At the PET-OMat-S (machine-learned potential) level, C1 Ge1 Pb1 Sn1 (#156) shows a unit cell volume of 98.39 Å³ and a number of formula units Z of 1.
At the r2SCAN+rVV10 level, α-plumbous oxide (#129) shows a unit cell volume (Z = 2) of 79.49 Å³.